Calculated properties

PBEsol gives hexagonal YMgRh4 intermetallic (#186) a unit cell volume (Z = 2) of 196.8 Å³.
optB86b-vdW gives rhombohedral LiSbO3 (#148) a unit cell volume (hexagonal axes, Z = 6) of 343.8 Å³.
LDA predicts that MoC (P3m1) has a volume of the unit cell (20 atoms) of 228.9 Å³.
PBEsol+SOC predicts that InAl3Bi4 (P3m1) has a unit cell volume (8 atoms) of 268.7 Å³ and a volume per atom of 33.59 Å³.